We ran r²SCAN + SOC on electron carriers in ZnBeSe2 (zinc beryllium selenide) (P-4m2) and found that its maximum PF/τ at 300 K with a Seebeck coefficient of at least 100 μV/K in magnitude is 7.5 ×10¹⁰ W/(m K² s) and its maximum PF/τ at 600 K with a Seebeck coefficient of at least 100 μV/K in magnitude is 39 ×10¹⁰ W/(m K² s).
When electrons in NaAl(PO4)F (C2/c) is calculated with HSE06 + SOC, the maximum S²σ/τ at 300 K is 2.9 ×10¹⁰ W/(m K² s), the maximum S²σ/τ at 600 K is 8.0 ×10¹⁰ W/(m K² s) and the maximum S²σ/τ at 900 K is 15 ×10¹⁰ W/(m K² s).
When Ti2Ni2CuAl5 (P4/mbm) is calculated with r²SCAN, the unscreened Drude ħω_p is 2.66 eV, the minimum unscreened plasma energy over polarizations is 2.59 eV, the lowest-energy plasmon is 16.77 eV, the −ε_1/ε_2 at 633 nm is 0.25, the solar-weighted absorptance of an optically thick sample is 41 % and the T_vis of a 10 nm film is 25 %.
We ran HSE06 on RbCuPdF5 (Pnma) and found that its calculated E_gap is 3.05 eV.
When PtOF2 (Pca21) is calculated with r²SCAN+rVV10 (remark: elastically unstable), the theoretical density is 9.15 g/cm3.
We ran r²SCAN on Ag8VS6 (silver vanadium sulfide) (Pmn21) and found that its net spin moment is 0.07 μB per atom.
We ran r²SCAN+U and HSE06 on La3YFe4O12 (lanthanum yttrium iron oxide) (Pm) and found that its effective e_33 along the optimum direction is 0.43 C/m2, its longitudinal d_max is 2.3 pC/N, its highest shear-mode piezoelectric charge coefficient is 4.2 pC/N, its absolute value of the hydrostatic piezoelectric modulus d_h is 0.5 pC/N, its maximum g_33 over all directions is 8.7 mV m/N and its largest squared electromechanical coupling coefficient for thickness vibration is 0.2 %.
When interstitial oxygen in Ba3ZnPtO6 (barium zinc platinum oxide) (R-3c) (Δμ at the growth limit of lowest defect ΔH_f) is calculated with r²SCAN with HSE06 band edges, the formation energy in the +1 charge state with the Fermi level at the valence band maximum is 1.89 eV, the formation energy in the 0 charge state with the Fermi level at the valence band maximum is 1.82 eV, the formation energy in the -1 charge state with the Fermi level at the valence band maximum is 3.87 eV and the formation energy in the -2 charge state with the Fermi level at the valence band maximum is 5.86 eV.
We ran HSE06 on Cs3Nb2AsSe11 (Cc) and found that its calculated smallest direct band-gap energy E_g,dir is 2.05 eV and its calculated fundamental gap including spin–orbit effects is 1.92 eV.
We ran r²SCAN+rVV10 on TlTcBr6 (thallium technetium bromide) (C2/m) and found that its electron effective mass parallel to the layers is 0.44 m_0, its density of states effective mass for electrons is 1.2 m_0, its CB effective density of states at 300 K is 3.1e+19 per cm³, its separation between the lowest conduction band and the next one of the same spin is 0.82 eV, its m_h is 0.49 m_0 and its effective mass of holes within the layers is 0.33 m_0.
We ran r²SCAN+rVV10 on Ba2SrB2S6 (C2/m) (at T = 300 K) and found that its lattice thermal conductivity along the a axis is 1.4 W/mK, its κ_lat (b axis) is 0.86 W/mK and its lattice thermal conductivity along [001] is 1.0 W/mK.
When BaMg4In8 intermetallic (I4/mmm) is calculated with r²SCAN, the ρλ along the worst axis is 15.2 ×10⁻¹⁶ Ω m².
When a (0001) slab of Sr3Mg2Cu2Sb4 (strontium magnesium copper antimonide) (P-3m1) (outermost layer Mg, subsurface Sb, from the bulk band edges) is calculated with HSE06, the surface electron affinity (EA) is 2.44 eV.
When In3AlNAs3 (R3m) is calculated with GFN1-xTB (tight binding), the atomic volume is 23.0 Å³ per atom.
We ran r²SCAN on Ca2Pd2Ga3 intermetallic (C2/m) and found that its average QTAIM atomic volume of Ca is 14.5 Å3, its average QTAIM atomic volume of Pd is 24.3 Å3 and its average QTAIM atomic volume of Ga is 20.8 Å3.
We ran MACE-MPA-0 (machine-learned potential) on a neutral indium-site vacancy (6-fold site) in In3Sn3Se8 (indium tin selenide) (R-3m) (28-atom cell, chemical potentials of the pure elements) and found that its ΔE_f is 1.42 eV.
We ran r²SCAN on ordered Cs0.75Li0.25F (C2/m) and found that its density of states effective mass for electrons is 0.48 m_0, its CB effective density of states at 300 K is 8.3e+18 per cm³, its energy of the next conduction band above the lowest one is 0.48 eV, its m_h is 8.6 m_0, its hole DOS effective mass is 9.4 m_0 and its valence-band effective DOS at 300 K is 7.2e+20 per cm³.
When 3R-copper aluminum oxide (ε_biax = +3% in the (10-10) plane, all other strains zero) is calculated with LDA, the strain energy is 28.69 meV atom⁻¹ and the average in-plane stress (tensile positive) is 14.82 GPa.
When electron carriers in monoclinic barium disilicate is calculated with HSE06 + SOC, the thermoelectric power (TEP) at 900 K with doping of 1e+18 per cubic centimetre is -539 μV/K, the thermoelectric power (TEP) at 900 K with doping of 1e+19 per cubic centimetre is -342 μV/K and the thermoelectric power (TEP) at 900 K with doping of 1e+20 per cubic centimetre is -157 μV/K.
We ran r²SCAN on Ta2NbO8 (tantalum niobium oxide) (P2) and found that its net spin moment is 0.00 μB per atom.
When Pm-3m ScRh3(100) on R-3m NaYS2(10-14) is calculated with r²SCAN+rVV10 with HSE06 band edges (remark: this method failed a lab check: a barrier's change between two metals on one substrate), the n-type SBH is 0.387 eV and the p-type SBH is 2.79 eV.
When YPd7Bi2 (I4/mmm) is calculated with r²SCAN, the Pd–Bi nearest-neighbor distance is 2.77 Å and the Y–Pd nearest-neighbor distance is 2.86 Å.
We ran r²SCAN+rVV10 on a-Al15.3Si13.8Ba10.2O60.7 (remark: a learned potential made the glass; this method failed its lab check; its conductivities tend to be low) and found that its AF thermal conductivity at 300 K is 0.693 W/mK and its heat diffusivity at 300 K is 0.375 mm²/s.
We ran SevenNet-l3i5 (machine-learned potential) on AgAuO3 (silver gold oxide) (Cc) and found that its transverse sound velocity v_t of the polycrystalline aggregate is 1.871 km s⁻¹ and its elastic-constant Debye temperature T_D is 259.7 K.